First-principles data

SrIn in Pm-3m by r²SCAN+D3(BJ)-ATM -> volume of the conventional unit cell (Z = 1) 65.73 Å³
ferroelectric tin thiohypodiphosphate by DFT-PBEsol -> cell volume 444.6 Å³, number of atoms in the cell 20
ScSbSeTe2 in Cm by PBE+D3(BJ) -> volume of the unit cell (20 atoms) 532.0 Å³
InYZn in P-62m by DFT-r2SCAN -> unit-cell volume 199.6 Å³, number of formula units Z 3, volume per atom 22.18 Å³
NiCu5 in C2/m by MS2 -> volume of the conventional unit cell 133.4 Å³, number of formula units Z 2
Bi2NiAlO6 in P4/mmm by DFT-PBE -> unit-cell volume (Z = 1) 110.5 Å³
La3NiRh8 in R-3m by DFT-r2SCAN -> volume of the conventional unit cell (hexagonal axes, 36 atoms) 639.4 Å³
half-Heusler TaFeSb by DFT-PBE -> cell volume V 211.1 Å³, number of formula units Z 4, volume per atom 17.59 Å³